Computed values

Compound  Symmetry  System  Theory  Remark  Result
MnSb₇  R3̄m, #166  -  DFT (r2SCAN)  -  width of the photon-energy range with indefinite permittivity 0.00 eV; chroma in the L*a*b* color space 1; L* 94; a* (CIE 1976 L*a*b*) -1; color coordinate b* -1; minimum principal-axis plasma energy ħω_p,min 5.42 eV
4H-AlN  P6₃mc, #186  point defect Ti_{Al}, site 2a at 0 0 0  hybrid DFT (HSE06)  -  (1+/0) level relative to the valence band maximum 3.64 eV; (1+/0) level's depth below the conduction band minimum 1.66 eV; (0/1-) level relative to the valence band maximum 5.11 eV; (0/1-) level's depth below the conduction band minimum 0.19 eV
CuC₁₀N₂H₈Br₄  P1̄, #2  -  hybrid DFT (HSE06)  -  max abs(m) in Cu atomic spheres 0.61 μB
SrAu₂Sn₂  I4/mmm, #139  -  DFT (r2SCAN)  -  strontium 4d density of states at the Fermi energy per eV per strontium atom 0.33; gold 5d density of states at the Fermi energy per eV per gold atom 0.087; tin 5s density of states at the Fermi energy per eV per tin atom 0.049; tin 5p density of states at the Fermi energy per eV per tin atom 0.39
Mg₂PdTe₂  I4̄2d, #122  -  hybrid DFT (HSE06)  -  theoretical smallest direct gap 0.65 eV; theoretical energy gap including spin-orbit interaction 0.51 eV
cubic strontium oxide (100)/cubic potassium manganese fluoride (100) junction  -  -  r2SCAN+rVV10  -  ideal work of separation 1.00 J/m^2; shortest interatomic distance across the interface 2.12 Å; interfacial dipole energy -1.41 eV
CaTa2O(P4O13)(P2O7)  C2/m  interstitial O  r2SCAN with HSE06 band edges  -  (1+/0) level relative to the valence band maximum 1.78 eV; (1+/0) level's depth below the conduction band minimum 3.04 eV; (0/2-) level relative to the valence band maximum 2.87 eV; (0/2-) level's depth below the conduction band minimum 1.95 eV
Ag₃SbS₄  I4̄2m, #121  p-type carriers  r2SCAN + spin-orbit coupling  The undoped crystal's own electrons and holes change the coefficient by 10 μV/K or more up to 10¹⁹ per cm³ at 600 K and up to 10¹⁹ at 900 K, and the second set's often at heavier doping and lower temperature too. Those values, of which some even have their sign reversed, hang on the gap, and on giving electrons and holes the same relaxation time. r2SCAN usually makes a gap too narrow. HSE06 gives these bands a gap of 1.16 eV  (S²σ/τ)_max at T = 300 K 26 ×10¹⁰ W/(m K² s); (S²σ/τ)_max at T = 600 K 59 ×10¹⁰ W/(m K² s); (S²σ/τ)_max at T = 900 K 73 ×10¹⁰ W/(m K² s)